monoclinic CaCeFO5Pa (No. 8)
functional: the RPA on the bulk modulus (on r²SCAN's orbitals)
bulk modulus by the RPA: 167 GPa

rhombohedral ordered ScTe0.5S0.5 (No. 160)
functional: the RPA on the bulk modulus (on r²SCAN's orbitals)
bulk modulus by the RPA: 85.7 GPa